Formula; Space group; Case; Theory; Remark; Result
Ba2Ta2O7; C2/m, monoclinic; electrons as charge carriers; HSE06+SOC; -; "Seebeck coefficient at 900 K (doping 1e+18 per cm³) -556 μV/K; Seebeck coefficient at 900 K (doping 1e+19 per cm³) -359 μV/K; Seebeck coefficient at 900 K (doping 1e+20 per cm³) -173 μV/K"
Y2VO4(PO4); I-4m2; holes; HSE06+SOC; -; "Seebeck coefficient at 900 K (doping 1e+18 per cm³) 868 μV/K; Seebeck coefficient at 900 K (doping 1e+19 per cm³) 669 μV/K; Seebeck coefficient at 900 K (doping 1e+20 per cm³) 471 μV/K; Seebeck coefficient at 900 K (doping 1e+21 per cm³) 277 μV/K"
CuInGeSe4; I-4; holes; HSE06+SOC; -; "Seebeck coefficient at 900 K (doping 1e+18 per cm³) 722 μV/K; Seebeck coefficient at 900 K (doping 1e+19 per cm³) 524 μV/K; Seebeck coefficient at 900 K (doping 1e+20 per cm³) 333 μV/K; Seebeck coefficient at 900 K (doping 1e+21 per cm³) 164 μV/K"
RuBi4I2; I4/m, tetragonal; electrons as charge carriers; HSE06+SOC; -; "Seebeck coefficient at 900 K (doping 1e+18 per cm³) -422 μV/K; Seebeck coefficient at 900 K (doping 1e+19 per cm³) -449 μV/K; Seebeck coefficient at 900 K (doping 1e+20 per cm³) -270 μV/K; Seebeck coefficient at 900 K (doping 1e+21 per cm³) -85 μV/K"
Sb2O2(SO4); P2_12_12, orthorhombic; electrons as charge carriers; HSE06+SOC; -; "Seebeck coefficient at 900 K (doping 1e+18 per cm³) -764 μV/K; Seebeck coefficient at 900 K (doping 1e+19 per cm³) -565 μV/K; Seebeck coefficient at 900 K (doping 1e+20 per cm³) -369 μV/K; Seebeck coefficient at 900 K (doping 1e+21 per cm³) -183 μV/K"
La3Si3Cl2; C2/m, monoclinic; mobile holes (h⁺); r2SCAN+SOC; The undoped crystal's own electrons and holes change the coefficient by 10 μV/K or more up to 10²¹ per cm³ at 300 K, up to 10²¹ at 600 K and up to 10²¹ at 900 K, and the second set's often at heavier doping and lower temperature too. Those values, of which some even have their sign reversed, hang on the overlap, and on giving electrons and holes the same relaxation time. r2SCAN can close a real gap. HSE06 gives these bands no gap; "Seebeck coefficient at 900 K (doping 1e+18 per cm³) -29 μV/K; Seebeck coefficient at 900 K (doping 1e+19 per cm³) -29 μV/K; Seebeck coefficient at 900 K (doping 1e+20 per cm³) -30 μV/K; Seebeck coefficient at 900 K (doping 1e+21 per cm³) -36 μV/K"
cesium hexachloroplumbate(IV) (Cs2PbCl6); Fm-3m, cubic; electrons as charge carriers; r2SCAN+SOC; -; "Seebeck coefficient at 900 K (doping 1e+18 per cm³) -550 μV/K; Seebeck coefficient at 900 K (doping 1e+19 per cm³) -353 μV/K; Seebeck coefficient at 900 K (doping 1e+20 per cm³) -170 μV/K; Seebeck coefficient at 900 K (doping 1e+21 per cm³) -45 μV/K"
AgBiP2S6; P-1, triclinic; electrons as charge carriers; r2SCAN+SOC; The undoped crystal's own electrons and holes change the coefficient by 10 μV/K or more up to 10¹⁸ per cm³ at 900 K, and the second set's often at heavier doping and lower temperature too. Those values hang on the gap, and on giving electrons and holes the same relaxation time. r2SCAN usually makes a gap too narrow. HSE06 gives these bands a gap of 1.56 eV; "Seebeck coefficient at 900 K (doping 1e+18 per cm³) -542 μV/K; Seebeck coefficient at 900 K (doping 1e+19 per cm³) -398 μV/K; Seebeck coefficient at 900 K (doping 1e+20 per cm³) -211 μV/K; Seebeck coefficient at 900 K (doping 1e+21 per cm³) -58 μV/K"
Rh2UO6; P4_2/mnm, tetragonal; electrons as charge carriers; r2SCAN+SOC; "The undoped crystal's own electrons and holes change the coefficient by 10 μV/K or more up to 10¹⁸ per cm³ at 300 K, up to 10²⁰ at 600 K and up to 10²¹ at 900 K, and the second set's often at heavier doping and lower temperature too. Those values, of which some even have their sign reversed, hang on the gap, and on giving electrons and holes the same relaxation time. r2SCAN usually makes a gap too narrow. HSE06 gives these bands a gap of 1.96 eV; The electrons are so heavy that they may hop rather than move in bands, which the calculation assumes"; "Seebeck coefficient at 900 K (doping 1e+18 per cm³) 336 μV/K; Seebeck coefficient at 900 K (doping 1e+19 per cm³) 336 μV/K; Seebeck coefficient at 900 K (doping 1e+20 per cm³) 324 μV/K; Seebeck coefficient at 900 K (doping 1e+21 per cm³) -58 μV/K"
Ca3Cu2Zn2P4; P-3m1; electrons; r2SCAN+SOC; The undoped crystal's own electrons and holes change the coefficient by 10 μV/K or more up to 10¹⁹ per cm³ at 300 K, up to 10²⁰ at 600 K and up to 10²⁰ at 900 K, and the second set's often at heavier doping and lower temperature too. Those values, of which some even have their sign reversed, hang on the gap, and on giving electrons and holes the same relaxation time. r2SCAN usually makes a gap too narrow. HSE06 gives these bands a gap of 0.64 eV; "Seebeck coefficient at 900 K (doping 1e+18 per cm³) 63 μV/K; Seebeck coefficient at 900 K (doping 1e+19 per cm³) 43 μV/K; Seebeck coefficient at 900 K (doping 1e+20 per cm³) -145 μV/K; Seebeck coefficient at 900 K (doping 1e+21 per cm³) -156 μV/K"
barium thiosilicate (Ba2SiS4); P2_1/m, monoclinic; mobile holes (h⁺); r2SCAN+SOC; -; "Seebeck coefficient at 900 K (doping 1e+18 per cm³) 748 μV/K; Seebeck coefficient at 900 K (doping 1e+19 per cm³) 550 μV/K; Seebeck coefficient at 900 K (doping 1e+20 per cm³) 352 μV/K; Seebeck coefficient at 900 K (doping 1e+21 per cm³) 164 μV/K"
NaCl-type neodymium nitride; -; electrons as charge carriers; HSE; -; "Seebeck coefficient at 900 K (doping 1e+18 per cm³) -171 μV/K; Seebeck coefficient at 900 K (doping 1e+19 per cm³) -318 μV/K; Seebeck coefficient at 900 K (doping 1e+20 per cm³) -176 μV/K"